{"formula": "triclinic Li4Fe2SiO7", "sg": "P-1", "xc": "r2SCAN+U shifted to the HSE06 gap", "static refractive index n(0)": 1.97, "ε∞": 3.87, "refractive index at 589 nm": 2.03, "zero-frequency electronic birefringence Δn(0)": 0.118, "Δn at 589 nm": 0.136, "reciprocal dispersive power": 21}
{"formula": "orthorhombic Na2PtTe2", "sg": "Cmc2_1", "xc": "r2SCAN+rVV10 shifted to the HSE06 gap", "static refractive index n(0)": 2.87, "ε∞": 8.22, "refractive index at 589 nm": 3.77, "zero-frequency electronic birefringence Δn(0)": 0.741, "Δn at 589 nm": 1.391, "threshold energy for direct absorption of 1 per micrometer [eV]": 2.06}
{"formula": "monoclinic Ca3Fe3(AsO4)4", "sg": "P2_1/c", "xc": "r2SCAN+U shifted to the HSE06 gap", "static refractive index n(0)": 1.77, "ε∞": 3.14, "refractive index at 589 nm": 1.80, "zero-frequency electronic birefringence Δn(0)": 0.020, "Δn at 589 nm": 0.022, "reciprocal dispersive power": 38}
{"formula": "triclinic C13H32Br2N2O2", "sg": "P1", "xc": "r2SCAN+rVV10 shifted to the HSE06 gap", "static refractive index n(0)": 1.61, "ε∞": 2.59, "refractive index at 589 nm": 1.63, "zero-frequency electronic birefringence Δn(0)": 0.016, "Δn at 589 nm": 0.017, "reciprocal dispersive power": 53}
{"formula": "rhombohedral Na4MgNp3N8", "sg": "R-3m", "xc": "r2SCAN shifted to the HSE06 gap", "static refractive index n(0)": 2.58, "ε∞": 6.67, "refractive index at 589 nm": 2.81, "zero-frequency electronic birefringence Δn(0)": 0.561, "Δn at 589 nm": 0.711, "threshold energy for direct absorption of 1 per micrometer [eV]": 2.62}
{"formula": "Rb4Sm3BiS8", "sg": "R-3m", "xc": "r2SCAN+rVV10 shifted to the HSE06 gap", "static refractive index n(0)": 2.27, "ε∞": 5.16, "refractive index at 589 nm": 2.40, "zero-frequency electronic birefringence Δn(0)": 0.137, "Δn at 589 nm": 0.178, "reciprocal dispersive power": 13}
{"formula": "orthorhombic RbMgInF6", "sg": "Imma", "xc": "r2SCAN shifted to the HSE06 gap", "static refractive index n(0)": 1.39, "ε∞": 1.94, "refractive index at 589 nm": 1.40, "zero-frequency electronic birefringence Δn(0)": 0.012, "Δn at 589 nm": 0.013, "reciprocal dispersive power": 90}
{"formula": "hexagonal Sb5O7I", "sg": "P-62c", "xc": "r2SCAN+rVV10 shifted to the HSE06 gap", "static refractive index n(0)": 2.21, "ε∞": 4.86, "refractive index at 589 nm": 2.31, "zero-frequency electronic birefringence Δn(0)": 0.006, "Δn at 589 nm": 0.009, "reciprocal dispersive power": 16, "experimental value": "Sb5O7I (2MA (beta), Pc): size of the birefringence 0.035 (at 632.8 nm, 298 K, in the a-c plane); Sb5O7I (2MC (alpha), P21/c): refractive index 2.3 (n2, second main vibration direction in the a-c plane)"}
{"formula": "tetragonal Ra2AgScO4", "sg": "P4/mmm", "xc": "r2SCAN shifted to the HSE06 gap", "static refractive index n(0)": 2.10, "ε∞": 4.41, "refractive index at 589 nm": 2.18, "zero-frequency electronic birefringence Δn(0)": 0.093, "Δn at 589 nm": 0.114, "reciprocal dispersive power": 18}
{"formula": "orthorhombic PtSiS", "sg": "Pbca", "xc": "r2SCAN shifted to the HSE06 gap", "static refractive index n(0)": 3.58, "ε∞": 12.8, "refractive index at 589 nm": 4.41, "zero-frequency electronic birefringence Δn(0)": 0.083, "Δn at 589 nm": 0.017, "threshold energy for direct absorption of 1 per micrometer [eV]": 2.07}
{"formula": "orthorhombic Ca3WO5Cl2", "sg": "Pnma", "xc": "r2SCAN shifted to the HSE06 gap", "static refractive index n(0)": 1.84, "ε∞": 3.39, "refractive index at 589 nm": 1.87, "zero-frequency electronic birefringence Δn(0)": 0.012, "Δn at 589 nm": 0.017, "reciprocal dispersive power": 40}
{"formula": "RbNp(PO4)2", "sg": "P-3", "xc": "r2SCAN shifted to the HSE06 gap", "static refractive index n(0)": 1.74, "ε∞": 3.04, "refractive index at 589 nm": 1.79, "zero-frequency electronic birefringence Δn(0)": 0.032, "Δn at 589 nm": 0.032, "reciprocal dispersive power": 18}
{"formula": "monoclinic RbKCoBr4", "sg": "P2_1/m", "xc": "r2SCAN+U+rVV10 shifted to the HSE06 gap", "static refractive index n(0)": 1.71, "ε∞": 2.91, "refractive index at 589 nm": 1.74, "zero-frequency electronic birefringence Δn(0)": 0.009, "Δn at 589 nm": 0.007, "reciprocal dispersive power": 32}
{"formula": "monoclinic Na2Pb3Te4", "sg": "C2/m", "xc": "r2SCAN+rVV10 shifted to the HSE06 gap", "static refractive index n(0)": 3.13, "ε∞": 9.80, "refractive index at 589 nm": 4.09, "zero-frequency electronic birefringence Δn(0)": 0.592, "Δn at 589 nm": 1.399, "threshold energy for direct absorption of 1 per micrometer [eV]": 2.00}
{"formula": "monoclinic Rb5Zr2F13", "sg": "C2/m", "xc": "r2SCAN shifted to the HSE06 gap", "static refractive index n(0)": 1.45, "ε∞": 2.09, "refractive index at 589 nm": 1.45, "zero-frequency electronic birefringence Δn(0)": 0.011, "Δn at 589 nm": 0.012, "reciprocal dispersive power": 88}